Calculated properties

With r²SCAN, we obtain for IrPt2B2 (P6_3/mmc) a conventional cell volume of 120.3 Å³ and a number of atoms in the cell of 10.
With r2SCAN+rVV10, we obtain for BaAg2TiSe3S (P1) a conventional cell volume (8 atoms) of 208.1 Å³ and a volume per atom of 26.01 Å³.
Calculations on V2Ru3Ga (P4/mmm) with r²SCAN yield a volume of the conventional unit cell (6 atoms) of 80.22 Å³.
With SevenNet-l3i5+D3(BJ) (machine-learned potential), we obtain for MgSnN2 (Cm) a unit cell volume (16 atoms) of 223.8 Å³.